DFT results

compound & symmetry & case & method & remark & computed VBM–CBM gap [eV] & experiment \\
\hline
InGe2P & Pmn21 & - & DD-r2SCANH with spin-orbit coupling & - & 0.92 & - \\
B1 CdO & - & ε_biax = -0.8% in the (001) plane & HSE & - & 0.87 & unstrained CdO (Fm-3m): optical gap = 2.1 eV (mostly optical gaps, may exceed electronic gap) \\
Li4PmHo3Te8 & R-3m & - & HSE & 4f levels left out & 1.50 & - \\
MoWAs2Br2 & P3m1, no. 156 & ε_biax = -1% in the (0001) plane & evGW0@PBEsol & - & 0.91 & - \\
RbTl2NbSe4 & I-42m & - & HSE & - & 2.72 & - \\
Ta3Ti2W3 intermetallic & Immm, no. 71 & under uniaxial strain of -0.8% in the [001] direction & OFR2 & - & 0.00 & - \\
Na2(BrO3)(ClO3) & P21 & - & HSE & - & 6.53 & - \\
6H-perovskite Ru2DyBa3O9 & - & - & HSE & 4f levels left out & 1.61 & - \\
In2Ga3AsBi4 & R3m & - & HSE12s & - & 0.00 & - \\
rubidium magnesium oxide (Rb2MgO2) & Ibam, no. 72 & - & HSE & - & 4.11 & - \\
S & P3221, no. 154 & - & DD-RSH-CAM & - & 3.51 & S (Fddd): band gap = 2.65 eV (298 K) \\
nickel boride (Ni3B) & R-3c, no. 167 & - & r²SCAN & - & 0.00 & Ni3B (Pnma): band gap = 0 eV (a metal, no gap) \\
lanthanum cobalt oxide (La3CoO6) & Cmc21, no. 36 & - & HSE & - & 3.30 & - \\
titanium niobium vanadium oxide (Ti2NbVO8) & P2/m, no. 10 & ε_biax = +1.5% in the (001) plane & HSE & - & 1.85 & - \\
zinc copper gallium selenide (Zn2CuGaSe4) & Pmm2, no. 25 & - & r2SCAN+rVV10 & - & 0.00 & - \\
bismuth indium sulfide (BiInS2) & P21/m, no. 11 & - & HSE06 with spin-orbit coupling & - & 0.00 & - \\
K3Ca2VF9 & P-3m1 & - & HSE & - & 2.90 & - \\
RbScGeBr3Cl3 & P1 & - & HSE & - & 4.09 & - \\
layered perovskite Nb2Ca2O7 & P21, no. 4 & - & HSE & - & 4.60 & Nb2Ca2O7 (phase not stated): band gap = 4.3 eV (powder) \\
BeSnSb2 & I-42d & - & HSE & - & 0.56 & - \\
zirconium nickel germanide (Zr3NiGe3) & C2/m, no. 12 & - & r²SCAN & - & 0.00 & - \\
Al5As2P3 & R3m & -0.75% biaxial strain in the (0001) plane & DD-r2SCANH & - & 2.18 & - \\
NdLaLiSbO6 & P-1, no. 2 & - & r²SCAN & 4f levels left out & 4.89 & - \\
K8O3Br2 & C2/m, no. 12 & - & HSE & - & 2.09 & - \\
thallium calcium magnesium bromide (Tl2CaMgBr6) & R-3, no. 148 & - & r2SCAN+rVV10 & - & 4.14 & - \\
LuPO4 & Cmcm & - & G0W0 with spin-orbit coupling & - & 8.79 & LuPO4 (I41/amd): band gap = 8.27 eV (approximate) \\
lithium aluminum oxide (LiAlO2) & R3m, no. 160 & - & evGW@r2SCAN & - & 5.53 & - \\
lanthanum titanium oxide (LaTiO3) & Imma, no. 74 & - & HSE & - & 0.00 & LaTiO3 (phase not stated): band gap = 0.2 eV (Mott insulating phase, approximate) \\
CrAl intermetallic & Fd-3m, no. 227 & (110) in-plane biaxial strain of +3%, no out-of-plane cell relaxation & HISS & - & 0.19 & - \\
beryllium hafnium telluride (BeHfTe) & P63/mmc, no. 194 & - & r2SCAN+rVV10 & - & 0.00 & - \\
Zn2Rb2TeO6 & C2/m, no. 12 & - & HSE & - & 3.92 & - \\
rubidium magnesium cesium fluoride (RbMgCsF4) & I4mm, no. 107 & - & HSE12 & - & 8.81 & - \\